First-principles data

Q: What does r2SCAN give for TaRe2Al in Fm-3m, no. 225?
A: The volume of the conventional unit cell (Z = 4) is 244.0 Å³.

Q: What does PBEsol give for LaAgSi in I41md, no. 109?
A: The volume of the conventional unit cell is 275.5 Å³, the number of formula units Z is 4 and the volume per atom is 22.96 Å³.

Task: estimate the PBE+U result for Sr2GdAu5S6 in C2/m, no. 12.
Answer: volume of the conventional unit cell 633.6 Å³, number of atoms in the cell 28 and volume per atom 22.63 Å³

Q: What does PBEsol give for InGaP2 in R-3m?
A: The volume of the conventional unit cell (hexagonal axes) is 220.2 Å³ and the number of atoms in the cell is 12.

Q: What does LDA give for In2AlAsSb2 in P3m1, no. 156?
A: The volume of the conventional unit cell (Z = 1) is 177.8 Å³ and the volume per atom is 29.63 Å³.

Task: estimate the r2SCAN result for Au3Hg7 in C2/m, no. 12.
Answer: volume of the conventional unit cell (Z = 2) 469.2 Å³

Task: estimate the r2SCAN+rVV10 result for CsHf15N18 in P-62m.
Answer: volume of the conventional unit cell 481.8 Å³ and number of formula units Z 1

Q: What does PBE give for K2TaNbO6 in Pmm2, no. 25?
A: The volume of the conventional unit cell is 132.2 Å³ and the number of atoms in the cell is 10.

Q: What does r2SCAN give for TiAu3Zn2 in P4/mmm, no. 123?
A: The volume of the conventional unit cell (Z = 1) is 96.54 Å³.

Task: estimate the BEEF-vdW result for Cs2K2AuCl3 in P4/mmm.
Answer: volume of the conventional unit cell (8 atoms) 337.3 Å³ and volume per atom 42.17 Å³

Task: estimate the LDA result for Hf3S3Se2Te in P3m1, no. 156.
Answer: volume of the conventional unit cell 203.2 Å³, number of formula units Z 1 and volume per atom 22.58 Å³

Q: What does r2SCAN+rVV10 give for C14H15NO7 in P21, no. 4?
A: The volume of the conventional unit cell is 629.0 Å³ and the number of formula units Z is 2.